DFT results

r2SCAN meta-GGA gives MgTiZnGa in Pmmm a ΔHf of -0.29 eV atom⁻¹. r2SCAN+rVV10 gives C2H6N4NaO4P in C2/c an elastic constant C44 of 14.3 GPa, an elastic constant C55 of 21.6 GPa, an elastic constant C66 of 10.6 GPa, an elastic constant C15 of -4.2 GPa, an elastic constant C25 of -12.4 GPa and an elastic constant C35 of 2.1 GPa. r2SCAN + SOC predicts that p-type transport in PbTe in P6_3/mmc (remark: The undoped crystal's own electrons and holes change the coefficient by 10 μV/K or more up to 10²⁰ per cm³ at 300 K, up to 10²¹ at 600 K and up to 10²¹ at 900 K, and the second set's often at heavier doping and lower temperature too. Those values hang on the overlap, and on giving electrons and holes the same relaxation time. r2SCAN can close a real gap. HSE06 gives these bands no gap) has a maximum PF/τ at 600 K of 83 ×10¹⁰ W/(m K² s) and a maximum PF/τ at 900 K of 130 ×10¹⁰ W/(m K² s). r2SCAN+rVV10, against HSE06's band edges gives H in an interstitial position in hexagonal GeSb4Te7 in P-3m1 a deepest defect level measured from the nearest band edge of 0.22 eV, an EC − ED of 0.22 eV, an acceptor ionisation energy (EA − EV) of 0.29 eV and a formation energy of interstitial H⁺ with the Fermi level at the valence band maximum of 1.53 eV.